{"formula": "La4NiBi2", "sg": "I4/mmm", "xc": "r2SCAN+rVV10", "density of states at the Fermi energy [per eV per atom]": 0.84}
{"formula": "P63/mmc V2AlC(0001) on P42/mnm TaO2(100)", "xc": "r2SCAN+rVV10", "interfacial work of separation [J/m^2]": 3.93, "minimum atom–atom distance between film and substrate [angstrom]": 2.06, "work function difference (V2AlC minus TaO2) [eV]": 0.61}
{"formula": "Fr3RuH7", "sg": "Fmm2", "xc": "r2SCAN meta-GGA", "principal component of the electric field gradient at the ruthenium site [×10²¹ V/m²]": -9.47, "electric field gradient asymmetry η at the ruthenium nucleus": 0.05, "abs(CQ) for Ru [MHz]": 105, "highest zero-field quadrupole resonance frequency of the Ru nuclei [MHz]": 31.6}
{"formula": "MnRuIr2", "sg": "P4/mmm", "xc": "r2SCAN with spin–orbit coupling", "magnetocrystalline anisotropy coefficient [MJ/m³]": -7.13, "anisotropy energy E_ani [meV per magnetic atom]": -2.4}
{"formula": "GaN channel with an amorphous ZrxTi1−xO2 (x = 0.7) dielectric", "xc": "r2SCAN with hybrid band edges", "remark": "a learned potential made the glass", "valence-edge offset (hole barrier) [eV]": 0.765}
{"formula": "MnReIr8", "sg": "P4/m", "case": "up-up-down spin configuration", "xc": "DFT (PBEsol)", "largest single-site spin moment (m_max) [μB]": 2.417, "electronic DOS in a window of about ±0.4 eV centered on the Fermi energy [states/eV per atom]": 0.888, "spin polarization near EF [%]": 0.63}
{"formula": "Pd6Se", "sg": "R-3m", "case": "lattice parameters set to Pd6Te values", "xc": "r2SCAN meta-GGA", "power reflection coefficient at 589 nm [%]": 63.42, "index of refraction n for 589 nm light": 2.380, "k at 589 nm": 3.821, "index of refraction n for 193 nm light": 1.328, "k at 193 nm": 1.696}
{"formula": "a-(HfO2)0.726(La2O3)0.274", "xc": "r2SCAN+rVV10", "remark": "a learned potential made the glass", "average Born effective charge of Hf [e]": 4.81, "average Born effective charge of La [e]": 4.22, "average Born effective charge of O [e]": -2.55}
{"formula": "NiIn2GeO6", "sg": "R3", "xc": "r2SCAN+U and HSE06", "high-frequency relative permittivity": 4.17, "ionic dielectric constant": 7.86, "RI": 2.04, "linear birefringence": 0.051, "sub-gap reflectivity R": 0.117, "electronic polarisability [Å³ per formula unit]": 13.5}
{"formula": "Ba6Sr2Au", "sg": "Fm-3m", "xc": "r2SCAN meta-GGA", "cohesive energy per atom [eV atom⁻¹]": 2.31, "density [g/cm3]": 3.68, "ΔEf with SOC [eV atom⁻¹]": -0.174}
{"formula": "SrGeSe2", "sg": "Cm", "xc": "DFT-LDA", "remark": "doubtful", "directional harmonic mean hole mass ⟨1/mh*⟩⁻¹ [mₑ]": 0.255}
{"formula": "La2PtAuGe4", "sg": "P-1", "xc": "PET-MAD-S 1.6 (machine-learned potential)", "atomic volume [Å³ per atom]": 22}
{"formula": "TaNb2Mn9", "sg": "R-3m", "xc": "r2SCAN meta-GGA", "density [g/cm3]": 8.35}
{"formula": "Mg2Al2Se5", "sg": "P-3m1", "xc": "r2SCAN+rVV10", "remark": "without LO-TO splitting", "ω_max(Γ) [cm⁻¹]": 480}
{"formula": "ordered MnFe2Al1.5In1.5", "sg": "I4/mmm", "xc": "DFT (PBEsol)", "Poisson's ratio νH in the Hill approximation": 0.357, "aggregate compressional wave velocity VP [km/s]": 4.335, "aggregate shear-wave velocity VS [km/s]": 2.045, "Debye temperature from elastic constants [K]": 284.2}
{"formula": "Ti6AuPd", "sg": "Pm-3", "xc": "r2SCAN meta-GGA", "density [g/cm3]": 7.555, "mean nearest-neighbor separation [angstrom]": 2.592, "unit-cell edge length a [angstrom]": 5.063, "mean distance d_avg of the 12 nearest atoms from the Au site [angstrom]": 2.835}
{"formula": "In2Pa2Se5", "sg": "Cmce", "xc": "r2SCAN+rVV10", "atomic volume [Å³ per atom]": 27}
{"formula": "In5Ga4Sn", "sg": "Cm", "xc": "r2SCAN meta-GGA", "stiffness matrix element C44 [GPa]": 6.4, "stiffness matrix element C55 [GPa]": 13.2, "stiffness matrix element C66 [GPa]": 19.8, "stiffness matrix element C15 [GPa]": -5.7, "stiffness matrix element C25 [GPa]": -6.9, "stiffness matrix element C35 [GPa]": 0.9}
{"formula": "chromium nitride (CrN)", "sg": "Immm", "xc": "r2SCAN shifted to the HSE06 gap", "direct-transition absorption coefficient α(589 nm) [per μm]": 9.5, "η_max of an ideal 0.5 μm thick solar cell (direct transitions only) [%]": 17.9}
{"formula": "HfSn2S4Se2", "sg": "P-3m1", "xc": "rVV10", "frequency of the lowest Γ-point optical mode (negative values denote imaginary frequencies) [cm⁻¹]": 19.84}
{"formula": "beta-silicon nitride", "sg": "P63/m", "case": "(O_N + Si_N) complex", "xc": "r2SCAN meta-GGA", "remark": "some electrons of O_N–Si_N(-4) may be the host's own; O_N–Si_N(-4) may not be converged; the host may rearrange around O_N(-3); some electrons of O_N(-3) may be the host's own", "complex binding energy ((O_N–Si_N)^-4 from O_N^-3 + Si_N^-1, isolated defects minus complex) [eV]": 0.09}
{"formula": "CsReO2F4", "sg": "P-421m", "xc": "r2SCAN+rVV10", "principal component of the electric field gradient at the cesium site [×10²¹ V/m²]": 8.92, "electric field gradient asymmetry η at the cesium nucleus": 0.68, "abs(CQ) for Cs [MHz]": 0.740, "highest zero-field quadrupole resonance frequency of the Cs nuclei [MHz]": 0.151, "principal component of the electric field gradient at the rhenium site [×10²¹ V/m²]": 28.8, "electric field gradient asymmetry η at the rhenium nucleus": 0.62}
{"formula": "LaPd6In", "sg": "P4/mmm", "xc": "r2SCAN meta-GGA", "L* (CIELAB colour)": 79, "colour parameter a*": -1, "CIELAB b* (+ yellow, − blue)": 3, "chroma in the CIE L*a*b* colour space": 3}
{"formula": "Cu2NiO4", "sg": "C2/m", "xc": "r2SCAN+U shifted to the HSE06 gap", "n∞": 2.69, "high-frequency relative permittivity": 7.25, "index of refraction n for 589 nm light": 3.55, "long-wavelength birefringence": 0.847, "589 nm birefringence": 1.233, "photon energy hν at the 1 per micron onset of direct absorption [eV]": 1.96}